Simulation summary

Within r2SCAN, S on O's site next to a vacancy of O in monoclinic HfO2 [P21/c] (remark: S_O–v_O(+6) is lower with its parts further apart; S_O–v_O(+6) has rearranged away from the named sites; S_O–v_O(+6) may not be converged; the host may rearrange around S_O–v_O(+6); a level of S_O–v_O may be missing) is found to have a pair binding energy (S_O^{4+} + Va_O^{2+} → (S_O–Va_O)^{6+}, energy released on pairing) of -0.97 eV.